wurtzite ZnSe by r2SCANh => unit cell volume 91.04 Å³, number of formula units Z 2
orthorhombic PdAg2O2 (Immm) by DFT-r2SCAN => unit cell volume (10 atoms) 136.4 Å³
trigonal SnCo3Fe2 (P-3m1) by MACE-MPA-0 (machine-learned potential) => unit cell volume 152.9 Å³, number of atoms in the cell 12, volume per atom 12.74 Å³
cubic Mn3Fe5 (Im-3m) by MACE-MPA-0 (machine-learned potential) => unit cell volume (Z = 2) 179.1 Å³
K2ReH9 (P-62m) by B3LYP => unit cell volume (36 atoms) 457.9 Å³, volume per atom 12.72 Å³
hexagonal WSe2 (P-6m2) by HSE06+D3 => unit cell volume (Z = 1) 66.03 Å³
monoclinic Sn6SiGe3 (Pm) by DFT-PBEsol => unit cell volume 589.7 Å³, number of formula units Z 2
In2PAs (P-4m2) by PBE+D3(BJ) => unit cell volume 107.9 Å³, number of formula units Z 1
hexagonal VN (P63/mmc) by DFT-PBE => unit cell volume (8 atoms) 69.41 Å³
CaS2 (Immm) by DFT-HSE06 => unit cell volume 141.2 Å³, number of formula units Z 2
La2In2BiSb3 (Pm) by r2SCAN+rVV10 => unit cell volume 238.9 Å³, number of atoms in the cell 8, volume per atom 29.86 Å³
rhombohedral VP2S6 (R3) by r2SCAN+rVV10 => unit cell volume (hexagonal axes) 568.4 Å³, number of formula units Z 3, volume per atom 21.05 Å³
orthorhombic As2O5 by DFT (LDA) => unit cell volume (Z = 4) 334.6 Å³
orthorhombic Ce2Li2Si3 (Cmcm) by DFT-PBE => unit cell volume 542.6 Å³, number of formula units Z 4, volume per atom 19.38 Å³
Nb3S4 (P63/m) by SevenNet-l3i5 (machine-learned potential) => unit cell volume (14 atoms) 277.1 Å³
tetragonal Zr2SrBaO6 (P4/mmm) by DFT-r2SCAN => unit cell volume (10 atoms) 145.9 Å³, volume per atom 14.59 Å³
orthorhombic SnZr2HfO8 (C222) by DFT-r2SCAN => unit cell volume 338.6 Å³, number of atoms in the cell 24
triclinic Cs2In2Te6O16 (P-1) by B3LYP => unit cell volume (26 atoms) 513.2 Å³
cubic PdCr3N (Pm-3m) by DFT-r2SCAN (remark: doubtful) => unit cell volume (Z = 1) 55.46 Å³
tetragonal AlGa3Ca (I4mm) by OFR2 => unit cell volume 197.6 Å³, number of atoms in the cell 10, volume per atom 19.76 Å³
rhombohedral Ga2TeSe (R3m) by PET-OMAD-S+D3(BJ) (machine-learned potential) => unit cell volume (hexagonal axes) 304.6 Å³, number of formula units Z 3
La3LuSe6 (Pnnm) by BEEF-vdW => unit cell volume (40 atoms) 1121 Å³
orthorhombic WYN3 (Cmcm) by PET-OMAD-S+D3(BJ) (machine-learned potential) => unit cell volume 261.7 Å³, number of formula units Z 4
Sc2YAlO6 (P-6m2) by SCAN => unit cell volume (Z = 1) 122.5 Å³, volume per atom 12.25 Å³